Simulation summary

We ran r2SCAN+U on orthorhombic Sr3Mn2CmO8 (Amm2, #38) and found that its computed band-gap energy is 0.00 eV.